Computed values

Compound; Symmetry; Case; Theory; Remark; Magnetic moment per atom [μ_B/atom]
BiP₉; No. 14; -; DFT-HSE06; -; 0.0
Li₆ZnGa₂; No. 166; -; DFT-r2SCAN; -; 0.0
ZrTi3B8; P6/mmm; -; DFT-r2SCAN; -; 0.0
MnIrGe₂; No. 59; -; DFT-r2SCAN; -; 0.8
Rb₂ReI₆(111) slab; No. 225; thickness t = 6.5 Å; HSE12; not the ground state; 0.3
Pu₂AsS; No. 166; -; DFT-r2SCAN; -; 0.0